First-principles data

PBE gives wurtzite LiBr [P63mc] a conventional cell volume of 102.6 Å³, a number of formula units Z of 2 and a volume per atom of 25.66 Å³. r2SCAN predicts that Pu3O8 [#63] has a unit cell volume (44 atoms) of 674.5 Å³ and a volume per atom of 15.33 Å³. PET-OMAD-S (machine-learned potential) predicts that Ga2GeSiO7 [#8] has a unit cell volume (Z = 2) of 242.7 Å³ and a volume per atom of 11.03 Å³. r2SCAN+rVV10 gives MgCd4Te5 [I-4] a conventional cell volume of 687.6 Å³ and a number of formula units Z of 2. r2SCAN gives NaTl(BF4)2 [#147] a cell volume V (12 atoms) of 178.6 Å³. HSE06 predicts that zinc-blende GeSi has a volume of the unit cell of 171.0 Å³ and a number of formula units Z of 4. r2SCAN+rVV10 gives C20H28N2O10 [#2] a cell volume V (Z = 1) of 503.4 Å³. r2SCAN+rVV10 gives BaSnSeS [#186] a unit cell volume (Z = 2) of 264.6 Å³ and a volume per atom of 33.07 Å³. rev-vdW-DF2 gives AuGeSb [#216] a cell volume V of 284.7 Å³ and a number of formula units Z of 4. r2SCAN gives Ba2Sr2BeO5 [Pmc21] a unit cell volume (Z = 4) of 682.8 Å³. PBEsol gives NiPd6Te [Fm-3m] a conventional cell volume (32 atoms) of 476.2 Å³. PBE predicts that CoZn5O6 [#8] (remark: not the ground state) has a unit cell volume of 294.8 Å³, a number of formula units Z of 2 and a volume per atom of 12.28 Å³. PBEsol predicts that LaAg4Al2 [#139] has a unit-cell volume (Z = 2) of 262.5 Å³. HSE06+D3 predicts that LiAsO2 [#129] has a unit cell volume (Z = 2) of 88.01 Å³. r2SCAN gives α-Hf a volume of the unit cell of 44.48 Å³ and a number of atoms in the cell of 2. MACE-MPA-0 (machine-learned potential) gives SnGeO2S2 [#65] a unit cell volume (12 atoms) of 195.3 Å³.